{"compound": "Rb3Ac2InO6", "space_group": "C2/m, monoclinic", "method": "r2SCAN shifted to the HSE06 gap", "n(589 nm, E ⊥ ab)": 1.85, "refractive index na at 589 nm": 1.93, "refractive index n along [010] at λ = 589 nm": 1.93}
{"compound": "Y6Ge2SbTe3", "space_group": "C2/m, monoclinic", "method": "r2SCAN+rVV10", "Im ε_inter at ħω = 3 eV": 8.7, "Im ε_inter at ħω = 5 eV": 10}
{"compound": "BaMgAg2V2O8", "space_group": "P-3, trigonal", "method": "PBEsol", "remark": "doubtful", "directional harmonic mean hole mass ⟨1/mh*⟩⁻¹ [mₑ]": 2.128}
{"compound": "KPb2IrO6", "space_group": "Pnnm, orthorhombic", "method": "r2SCAN", "closest Ir–O contact distance [angstrom]": 1.93, "closest Pb–O contact distance [angstrom]": 2.35, "closest K–O contact distance [angstrom]": 2.49}
{"compound": "L21 ScPt2In(100) surface", "system": "top layer half a layer of Pt, then ScIn", "method": "r2SCAN", "surface energy [J/m²]": 1.6}
{"compound": "4H-zinc monosulfide", "system": "neutral vacancy on the S sublattice, S-rich growth, 2b site at fractional coordinates 1/3, 2/3, 0.44", "method": "r2SCAN", "ΔEf without atomic relaxation [eV]": 4.61, "total moment difference (final − initial) [Bohr magnetons]": 0.0}
{"compound": "Zn7Ge(SH)12Cl4", "space_group": "C2", "method": "HSE06", "calculated energy band gap [eV]": 4.4}
{"compound": "Na3In3TeS8", "space_group": "R-3m, rhombohedral", "method": "r2SCAN shifted to the HSE06 gap", "refractive index perpendicular to the c axis at 589 nm": 3.13, "n (E ∥ c, λ = 589 nm)": 2.73}